| formula | space group | theory | cell volume (Z = 2) [Å³] |
|---|---|---|---|
| CaSc2Pd2 | P4/mbm | PBEsol | 205.2 |